crystal  symmetry  theory  ratio of the lowest phonon gap's upper edge to its lower (1 if there is no gap) by a learned potential  zero-point energy by a learned potential [meV per atom]  vibrational entropy at 298 K by a learned potential [J/(mol K)]  harmonic heat capacity at 298 K by a learned potential [J/(mol K)]
Zr₂Cu  No. 139  PET-MAD, harmonic (on a structure that the potential relaxed and DFT didn't)  1  24.5  116.1  72.0